La16Al13 in P-62m by r²SCAN → heat of formation -0.4 eV per atom
AgGeSeS2 in C2/m, under biaxial strain of +3% in the (001) plane, other dimensions fixed by HSE12s → DOS near E_F (about ±0.2 eV) 0.559 states/eV per atom
Ta6NiGa2 in P-62m by r²SCAN → tantalum 5d occupation number per atom 4.0, normalized first moment of the occupied Ta 5d projected density of states about E_F -2.19 eV, nickel 3d occupation number per atom 8.6, normalized first moment of the occupied Ni 3d projected density of states about E_F -3.15 eV, gallium 4s occupation number per atom 1.1, normalized first moment of the occupied Ga 4s projected density of states about E_F -7.30 eV
Ca4NiZn3 in Pmm2 by r²SCAN → Fermi-level DOS projected onto Ca 3d orbitals (per eV per Ca atom) 0.59, Fermi-level DOS projected onto Ni 3d orbitals (per eV per Ni atom) 0.44, Fermi-level DOS projected onto Zn 3d orbitals (per eV per Zn atom) 0.007
Ba2GeP2 in P21/c, mobile holes (h⁺) by r2SCAN + spin-orbit coupling (remark: The undoped crystal's own electrons and holes change the coefficient by 10 μV/K or more up to 10¹⁸ per cm³ at 600 K and up to 10¹⁹ at 900 K, and the second set's often at heavier doping and lower temperature too. Those values, of which some even have their sign reversed, hang on the gap, and on giving electrons and holes the same relaxation time. r2SCAN usually makes a gap too narrow. HSE06 gives these bands a gap of 0.94 eV) → thermoelectric power at 900 K and a carrier density of 1e+18 cm⁻³ -159 μV/K, thermoelectric power at 900 K and a carrier density of 1e+19 cm⁻³ 289 μV/K, thermoelectric power at 900 K and a carrier density of 1e+20 cm⁻³ 307 μV/K, thermoelectric power at 900 K and a carrier density of 1e+21 cm⁻³ 122 μV/K
TiRhCoGe in R3m, under biaxial strain of +1.6% in the (0001) plane, other dimensions fixed by PBEsol+DMFT → largest local d moment surviving at long times in the paramagnet 1.083 μB, maximum equal-time d-shell moment 1.601 μB
Pd6AgAu in P4/mmm by r²SCAN → modulus of rigidity 49.7 GPa, elastic modulus 136 GPa, Poisson coefficient 0.36, crystal density 12.6 g/cm^3, bulk modulus under hydrostatic loading 166 GPa, Ranganathan–Ostoja-Starzewski anisotropy index 1.3
Zn5Ga3 in Cmmm by r²SCAN → Bader volume averaged over Zn sites 14.7 Å^3, Bader volume averaged over Ga sites 16.7 Å^3
In4GaBi2 in Cmmm by r2SCAN+rVV10 → ρλ product along the least favorable axis 13.8 ×10⁻¹⁶ Ω m²
Fr4Mg3H10 in Cmce by r²SCAN → energy above the convex hull 0.0 meV/atom, crystal density 4.92 g/cm^3, heat of formation with spin-orbit effects included -0.307 eV per atom
Cs2ReClF5 in I4mm by r²SCAN → energy above the convex hull 25 meV/atom, crystal binding energy relative to isolated atoms 4.20 eV per atom, crystal density 4.75 g/cm^3, heat of formation with spin-orbit effects included -2.574 eV per atom
Ti6Pt5Ga in C2/m by r²SCAN → gallium 4p occupation number per atom 2.7, normalized first moment of the occupied Ga 4p projected density of states about E_F -3.27 eV
GaS in R-3m by r2SCAN+rVV10 → electron effective mass in the ab plane 0.56 mₑ, electron effective mass along [001] 0.45 mₑ
cubic perovskite BaPaO3 by r²SCAN → average volume per atom 18 Å3/atom
Na4MgTeO6 in C2, N on O's site, site 4c at 0.2 0.65 0.71 by DD-RSH-CAM → ε(+/0) − E_v 3.03 eV, E_c − ε(+/0) 3.95 eV, ε(0/-) − E_v 4.88 eV, E_c − ε(0/-) 2.10 eV
Zn3Al2 in R-3m by r²SCAN → density of states at the Fermi level 0.29 per eV per atom
a-LaScO3 on a GaN substrate by r2SCAN with hybrid band edges (remark: a learned potential made the glass) → valence band discontinuity (barrier for holes from the semiconductor into the insulator) 0.62 eV
Ti6CoSe2 in P31m, neutral Co-on-Se antisite, 27-atom cell, from the pure elements by PET-OMat-S (machine-learned potential) → defect formation enthalpy ΔH_f 2.2 eV
alpha-SrCN2 in Pnma, sodium-on-strontium substitution (Na(Sr)) by r2SCAN with HSE06 band edges (remark: further charges may be stable) → full width at half maximum of the emission band at 300 K for electron capture at charge 0 0.57 eV
ScVAu4 in P4/mmm by r²SCAN → average volume per atom 17 Å3/atom
YFeO3 in R-3c by r2SCAN+U → energy above the convex hull 74 meV/atom, crystal density 5.65 g/cm^3; vs measured: YFeO3 (perovskite, Pnma): density = 5.667 g/cm³ (from unit-cell volume)
WAl5 in P6322 by r²SCAN → Bader volume averaged over W sites 33.2 Å^3, Bader volume averaged over Al sites 11.5 Å^3
chalcopyrite CdGeAs2, germanium antisite on the cadmium site (Ge(Cd)), in the growth regime where the defect forms most readily by r2SCAN+rVV10 with HSE06 band edges (remark: further charges may be stable) → ΔE_f(q = +2) with the Fermi energy at the VBM 0.40 eV, ΔE_f(q = +1) with the Fermi energy at the VBM 0.78 eV
LaZnSn in P63/mmc by rev-vdW-DF2 → average volume per atom 26 Å3/atom